First-principles data

[PBEsol] Fe3Pd2 [I4/mmm]: volume of the unit cell = 127.4 Å³, number of formula units Z = 2, volume per atom = 12.74 Å³
[SevenNet-l3i5 (machine-learned potential)] FeCo4Ga5 intermetallic [P4/mmm]: volume of the unit cell (10 atoms) = 120.4 Å³
[r2SCAN+rVV10] barium protactinium tantalum sulfide (BaPaTaS6) [P-31c]: volume of the unit cell (Z = 2) = 503.3 Å³
[PBEsol] AlAsO4 [I41/amd]: volume of the unit cell (24 atoms) = 236.9 Å³, volume per atom = 9.869 Å³
[MACE-MPA-0 (machine-learned potential)] ZrVC2 [R-3m]: volume of the unit cell (hexagonal axes, Z = 3) = 131.5 Å³
[GFN1-xTB (tight binding)] WS2 [P63/mmc]: volume of the unit cell (6 atoms) = 102.5 Å³
[PBEsol] Pb3Sn3S3Te2Se [Cm]: volume of the unit cell = 660.4 Å³, number of formula units Z = 2
[r2SCAN] indium scandium zinc oxide (InScZnO4) [R3m]: volume of the unit cell (hexagonal axes, Z = 3) = 266.6 Å³, volume per atom = 12.70 Å³